{"compound": "CoVO4", "space_group": "C2/m", "method": "r2SCAN+U", "maximum phonon frequency [cm⁻¹]": 1041, "frequency of the uppermost LO branch as q → 0 [cm⁻¹]": 1041, "arithmetic mean of the phonon frequencies [cm⁻¹]": 453, "θ_D (from mean phonon frequency) [K]": 869, "largest gap in the phonon spectrum [cm⁻¹]": 88, "energy of zero-point lattice vibrations [meV per atom]": 84.3}
{"compound": "SrMgCu2", "space_group": "No. 194", "system": "V_Sr[0] center, 32-atom cell, from the pure elements", "method": "DFT-HSE06", "remark": "doubtful: it includes the strain energy of another functional's geometry", "formation energy [eV]": 2.42}